First-principles data

Task: estimate the GGA-PBEsol result for GaAl2BN4 (#156).
Answer: unit-cell volume 76.81 Å³, number of atoms in the cell 8 and volume per atom 9.601 Å³

Q: What does GFN1-xTB (tight binding) give for Ge2Si3 (#44)?
A: The unit-cell volume is 457.7 Å³ and the number of formula units Z is 4.

Q: What does r²SCAN give for barium antimonate (BaSb2O6) (#70)?
A: The unit-cell volume (72 atoms) is 1114 Å³.

Q: What does PET-OMat-S (machine-learned potential) give for rhodium germanide (RhGe) (#221)?
A: The unit-cell volume (2 atoms) is 29.21 Å³.

Q: What does r2SCAN+D3(BJ)+SOC give for CaCdI4 (C2/m)?
A: The unit-cell volume (Z = 2) is 460.7 Å³.

Q: What does PET-OMAD-S (machine-learned potential) give for Pb3Sn3Se4Te2 (#12)?
A: The unit-cell volume (24 atoms) is 697.8 Å³.

Q: What does GGA-PBEsol give for MgHfRuCu (F-43m)?
A: The unit-cell volume is 249.6 Å³ and the number of atoms in the cell is 16.

Q: What does r²SCAN give for ScAl2N3 (#38)?
A: The unit-cell volume is 1686 Å³ and the number of formula units Z is 26.